Calculated properties

When Zr3Cu2Zn9 in Immm, #71 is calculated with r²SCAN, the formation energy is -0.3 eV/atom.

When C10H10Cl2N6O in P-1, #2 is calculated with r2SCAN+rVV10, the energy above the convex hull is 357 meV atom⁻¹, the cohesive energy Ec is 4.70 eV/atom and the mass per unit volume is 1.68 g/cm3.